First-principles data

[PET-OMat-S (machine-learned potential)] Ta2IrAl3 (No. 194): conventional cell volume (12 atoms) = 185.8 Å³
[DFT-PBEsol] La3YPtCu3 (Pmm2): conventional cell volume = 185.9 Å³, number of formula units Z = 1